{"formula": "Ga₂CdO₄", "sg": "P4̄2m", "xc": "hybrid DFT (HSE06)", "conventional cell volume (Z = 1) [Å³]": 99.11}
{"formula": "LaB₆", "sg": "Pm3̄m", "xc": "PBE+D3(BJ)", "conventional cell volume (Z = 1) [Å³]": 70.02}
{"formula": "ZnCdTe₂", "sg": "P3m1", "xc": "bond-order (force field)", "conventional cell volume [Å³]": 122.8, "number of formula units Z": 1}
{"formula": "ordered Ta₀.₅Nb₀.₅C", "sg": "P4/mmm", "xc": "BLYP", "conventional cell volume [Å³]": 46.66, "number of atoms in the cell": 4}
{"formula": "epsilon-InSe", "xc": "r²SCAN+D4", "conventional cell volume [Å³]": 238.5, "number of atoms in the cell": 8}
{"formula": "SnZr₄B₂N₂", "sg": "P3m1", "xc": "DFT (r2SCAN)", "conventional cell volume [Å³]": 247.3, "number of formula units Z": 2}
{"formula": "Bi₂MgTe₄", "sg": "R3̄m", "xc": "rVV10", "conventional cell volume (hexagonal axes) [Å³]": 705.9, "number of formula units Z": 3}
{"formula": "Ta₅Ge₃", "sg": "I4/mcm", "xc": "DFT (r2SCAN)", "conventional cell volume (Z = 4) [Å³]": 528.0}
{"formula": "Sn₂RhCo₂Sc₂", "sg": "Cm", "xc": "DFT (r2SCAN)", "conventional cell volume [Å³]": 235.7, "number of atoms in the cell": 14}
{"formula": "beta-AlNi", "xc": "DFT-PBEsol", "conventional cell volume (Z = 1) [Å³]": 23.43, "volume per atom [Å³]": 11.72}
{"formula": "Ni₃Ir₂Co₄", "sg": "C2/m", "xc": "hybrid DFT (HSE06)", "remark": "doubtful: the cell isn't fully relaxed", "conventional cell volume (18 atoms) [Å³]": 228.4}
{"formula": "ordered Hf₀.₇₅Zr₀.₂₅InN₂", "sg": "I4mm", "xc": "DFT (r2SCAN)", "conventional cell volume [Å³]": 391.6, "number of atoms in the cell": 32, "volume per atom [Å³]": 12.24}
{"formula": "SnInRhRu", "sg": "F4̄3m", "xc": "SOGGA11", "conventional cell volume [Å³]": 274.8, "number of atoms in the cell": 16}
{"formula": "TiNbSe4", "sg": "R-3m", "xc": "DFT-PBEsol", "conventional cell volume (hexagonal axes) [Å³]": 338.9, "number of formula units Z": 3, "volume per atom [Å³]": 18.83}
{"formula": "Al₃Pd₂Ag₂", "sg": "Imm2", "xc": "DFT-PBEsol", "conventional cell volume (Z = 2) [Å³]": 213.3, "volume per atom [Å³]": 15.24}
{"formula": "ordered Na₂.₅Li₀.₅As", "sg": "P6̄m2", "xc": "DFT-PBE", "conventional cell volume [Å³]": 190.8, "number of atoms in the cell": 8, "volume per atom [Å³]": 23.85}
{"formula": "K2ZnSiTe4", "sg": "C222", "xc": "DFT (r2SCAN)", "conventional cell volume (Z = 2) [Å³]": 519.0}
{"formula": "CrB-type CaSi", "xc": "DFT (LDA)", "conventional cell volume [Å³]": 177.6, "number of atoms in the cell": 8, "volume per atom [Å³]": 22.20}
{"formula": "In3Al4P3As4", "sg": "R3m", "xc": "DFT (r2SCAN)", "conventional cell volume (hexagonal axes) [Å³]": 1011, "number of atoms in the cell": 42, "volume per atom [Å³]": 24.06}
{"formula": "Sn₂Co", "sg": "Fm3̄m", "xc": "DFT (r2SCAN)", "conventional cell volume (12 atoms) [Å³]": 231.5}
{"formula": "InK₂CsCl₆", "sg": "R3", "xc": "DFT (LDA)", "conventional cell volume (hexagonal axes) [Å³]": 926.6, "number of atoms in the cell": 30}
{"formula": "PdPtSi₂", "sg": "Pmn2₁", "xc": "DFT (LDA)", "conventional cell volume [Å³]": 116.4, "number of formula units Z": 2, "volume per atom [Å³]": 14.55}
{"formula": "HgCdSeTe", "sg": "P3m1", "xc": "DFT-PBEsol", "conventional cell volume [Å³]": 125.6, "number of formula units Z": 1}
{"formula": "BaPbHfZrO6", "sg": "Pmmm", "xc": "DFT (r2SCAN)", "conventional cell volume (10 atoms) [Å³]": 144.9}
{"formula": "AlNiCu₂", "sg": "P4/mmm", "xc": "DFT (r2SCAN)", "conventional cell volume (Z = 1) [Å³]": 46.48}
{"formula": "La₁₇Se₂₄", "sg": "P1", "xc": "DFT (r2SCAN)", "conventional cell volume [Å³]": 1134, "number of atoms in the cell": 41}
{"formula": "Sn₃SiO", "sg": "Cmcm", "xc": "DFT (r2SCAN)", "conventional cell volume (20 atoms) [Å³]": 410.4}
{"formula": "MnCo7", "sg": "P-6m2", "xc": "DFT-PBEsol", "remark": "doubtful", "conventional cell volume [Å³]": 82.22, "number of atoms in the cell": 8, "volume per atom [Å³]": 10.28}
{"formula": "CaO₃", "sg": "Aea2", "xc": "SevenNet-l3i5 (machine-learned potential)", "remark": "doubtful: it relaxed to a cell whose proportions differ from the given one's by over 8%", "conventional cell volume [Å³]": 208.0, "number of atoms in the cell": 16}
{"formula": "ordered In₀.₆Ga₀.₂Al₀.₂P", "sg": "Imm2", "xc": "DFT (r2SCAN)", "conventional cell volume [Å³]": 469.6, "number of atoms in the cell": 20}
{"formula": "Co2TiGa", "sg": "Fm-3m", "xc": "PBE0", "conventional cell volume [Å³]": 203.4, "number of formula units Z": 4}
{"formula": "delta-WC", "xc": "LAK", "conventional cell volume [Å³]": 21.05, "number of formula units Z": 1}